First-principles data

Calculations on the (101) surface of ScCuOS (space group P4/nmm) (16.5 Å film) with r²SCAN yield a surface electron affinity of 2.93 eV. With r2SCAN+rVV10, we obtain for a film of I4_1/a BaWO4(001) on P-3m1 CaMg2Sb2(0001) an interface separation energy of 0.852 J/m2, a minimum distance across the interface d_min of 1.99 Å and an interfacial dipole of -0.794 eV. With r²SCAN, we obtain for RhPt2Zn (space group Cmmm, orthorhombic) a L* of 87, a CIE a* of -1, a CIELAB yellow-blue coordinate b* of 7 and a chroma (C*ab) of 7. With r2SCAN+U, we obtain for LiFeInWO6 (space group P1) (temperature: 300) (remark: without scattering by spins) a largest principal value of the r2SCAN+U BTE lattice thermal conductivity tensor at 300 K of 5.09 W/(m·K), a directionally averaged isotopically pure lattice thermal conductivity κ_lat at 300 K from the Boltzmann transport equation with r²SCAN+U of 4.65 W/(m·K), a κL along a at 300 K (BTE, r2SCAN+U) of 4.58 W/(m·K), a κ_lat,b (300 K, BTE, r²SCAN+U) of 4.37 W/(m·K) and a r²SCAN+U Boltzmann transport lattice thermal conductivity κ_lat along [001] at 300 K of 4.95 W/(m·K). With r²SCAN, we obtain for Zr4RhCd (space group P4/mmm, tetragonal) an unscreened free-electron (Drude) plasma energy of 3.61 eV, a lowest of the three principal unscreened plasma energies of 2.59 eV, a lowest volume plasmon energy Ep of 14.31 eV, a solar-weighted absorptance of an optically thick sample of 41 %, a visible light transmittance of a 10 nm film of 18 % and a spectral width of the hyperbolic regime of 0.00 eV. With r²SCAN, we obtain for Ba2CuNi3P8 (space group P-4m2, tetragonal) (-1.2% strain applied along the [110] axis) a mean strain normal to the load axis of 0.394 %. With r²SCAN, we obtain for Fe6NiIr (space group Cmmm) a (Vxx − Vyy)/Vzz at the Ni site of 0.04. Calculations on Y6Ru5Ag (space group Immm, orthorhombic) with r²SCAN yield an Y 4d orbital occupancy per atom of 2.0, a centre of gravity of the occupied Y 4d states with respect to the Fermi energy of -1.82 eV, a Ru 4d orbital occupancy per atom of 7.5, a centre of gravity of the occupied Ru 4d states with respect to the Fermi energy of -1.48 eV, an Ag 4d orbital occupancy per atom of 9.7 and a centre of gravity of the occupied Ag 4d states with respect to the Fermi energy of -5.37 eV. Calculations on samarium replacing barium in hexagonal perovskite Ba3MgSb2O9 (Wyckoff site 2b, x = 0, y = 0, z = 0.25) with r2SCAN with HSE06 band edges yield a number of unpaired non-4f electrons (q = +1) of 0.00, a number of unpaired non-4f electrons (q = 0) of 1 and a number of unpaired non-4f electrons (q = -1) of 0.00. With r²SCAN, we obtain for a neutral sulfur vacancy in ErSF (space group P4/nmm, tetragonal) (in the sulfur-rich limit) an energy of formation with atoms fixed at their unrelaxed positions of 4.46 eV and a change in total magnetic moment excluding 4f moments of 0.1 μB. With PBEsol, we obtain for MgHfAgZn (space group F-43m, cubic) an average volume per atom of 17.5 Å³ per atom. With r²SCAN, we obtain for ScMg4Pt5 (space group P4/mmm) (remark: elastically unstable) a ρ of 11.6 g/cc. With r2SCAN+rVV10, we obtain for C10H14NO5P (space group P2_1, monoclinic) a P-site Vzz of -3.91 ×10²¹ V/m², a (Vxx − Vyy)/Vzz at the P site of 0.89, a N-site Vzz of -8.92 ×10²¹ V/m², a (Vxx − Vyy)/Vzz at the N site of 0.35, an unsigned quadrupole coupling constant (QCC) of N of 4.41 MHz and a max. NQR freq. (N) of 3.69 MHz. Calculations on RbNdW2O8 (space group C2/c, monoclinic) with r²SCAN (remark: 4f levels left out) yield an energy above the hull (EAH) of 0.0 meV per atom, a ρ of 7.14 g/cc and a ΔEf with SOC of -2.731 eV/atom. Calculations on zirconium replacing niobium (next to 12 Cr, 3 Nb and 1 W) in Nb3WCr8 (space group P3m1, trigonal) (sublattice concentration 1/9) with HSE06 yield a substitutional energy of 0.16 eV. With r2SCAN+rVV10, we obtain for a film of P-3m1 PtSe2(0001) on Fm-3m CeO2(111) a minimum distance across the interface d_min of 3.23 Å and an interfacial dipole of -0.16 eV. Calculations on NaMoCl6 (space group R-3) (+1% uniaxial strain along [0001]) with r²SCAN yield a minimum optical phonon frequency ω_min at the Γ point (imaginary modes negative) of -369.7 1/cm. With r²SCAN, we obtain for MnFe (space group Imma, orthorhombic) a G of 59 GPa and a Young's modulus (Y) of 149 GPa. With r2SCAN with HSE06 band edges, we obtain for a nitrogen vacancy in Ba3P6O6N8 (space group P-3, trigonal) (Wyckoff site 6g, x = 0.02, y = 0.33, z = 0.4) (remark: further charges may be stable) a (3−/2−) defect level above the top of the valence band of 5.08 eV and a (3−/2−) defect level below the bottom of the conduction band of 0.95 eV. With r2SCAN+D3(BJ)-ATM, we obtain for AuBiS (space group P1) (on the lattice of CuBiS) a calculated E_gap of 0.00 eV. Calculations on monoclinic cobalt monogermanide (space group C2/m, monoclinic) (nonmagnetic calculation) with r²SCAN yield an average volume per atom of 13.0 Å³ per atom. Calculations on interstitial fluorine in Sc2O3 (scandia) (space group Pbcn, orthorhombic) with r2SCAN, against HSE06's band edges yield a donor ionization energy of 3.56 eV, an acceptor energy level EA measured from the top of the valence band of 1.84 eV and an energy separation between the deepest defect level and the nearest band edge of 1.84 eV. Calculations on V3AlB4 (space group Pmmm, orthorhombic) with r²SCAN yield an average volume per atom of 9.2 Å³ per atom. With r²SCAN, we obtain for Hf4SnSb7 (space group Pm, monoclinic) a Hf 5d orbital occupancy per atom of 3.2, a centre of gravity of the occupied Hf 5d states with respect to the Fermi energy of -2.57 eV, a Sn 5s orbital occupancy per atom of 1.4, a centre of gravity of the occupied Sn 5s states with respect to the Fermi energy of -7.54 eV, a Sn 5p orbital occupancy per atom of 2.7 and a centre of gravity of the occupied Sn 5p states with respect to the Fermi energy of -3.58 eV. With r2SCAN+rVV10 with HSE06 band edges, we obtain for a P-43m Cu3TaSe4(110)/Fd-3m ZnGa2O4(110) stack a VBO (Cu3TaSe4 relative to ZnGa2O4) of 3.14 eV and a CBO (Cu3TaSe4 relative to ZnGa2O4) of 1.11 eV. With r²SCAN, we obtain for Cu4Au3Zn (space group Immm) a G of 41.5 GPa, a Young's modulus (Y) of 114 GPa, a Poisson's coefficient ν of 0.38, a ρ of 13.4 g/cc, a bulk modulus of elasticity of 152 GPa and a universal anisotropy index (5G_V/GR + KV/KR − 6) of 0.99. With r2SCAN+U, we obtain for CoTiF6 (space group C2/m, monoclinic) a Co-site Vzz of 9.00 ×10²¹ V/m², a (Vxx − Vyy)/Vzz at the Co site of 0.06, an unsigned quadrupole coupling constant (QCC) of Co of 91.4 MHz, a max. NQR freq. (Co) of 19.6 MHz, a Ti-site Vzz of 0.174 ×10²¹ V/m² and a (Vxx − Vyy)/Vzz at the Ti site of 0.77. With r²SCAN, we obtain for SrAu4Si2 (space group Cmmm) a G of 31.1 GPa, a Young's modulus (Y) of 84.1 GPa, a Poisson's coefficient ν of 0.35, a ρ of 11.4 g/cc, a bulk modulus of elasticity of 94.1 GPa and a universal anisotropy index (5G_V/GR + KV/KR − 6) of 1.3. With r²SCAN, we obtain for Rb2Ni3S4 (space group Fmmm, orthorhombic) a nearest-neighbour Ni–S distance of 2.20 Å and a nearest-neighbour Rb–S distance of 3.40 Å. Calculations on the (100) surface of BaSrRhO3 (space group C2/m, monoclinic) (19.6 Å thick layer) with HSE12s (remark: doubtful) yield a work function φ of 3.13 eV. With r²SCAN, we obtain for ZnTi5N6 (space group C2/m, monoclinic) a net spin moment of 0.00 μB per atom. With r2SCAN with HSE06 band edges, we obtain for interstitial hydrogen in Ba2Bi2O7 (space group Imma, orthorhombic) a (0/+) defect level above the top of the valence band of 1.42 eV and a (0/+) defect level below the bottom of the conduction band of 0.01 eV.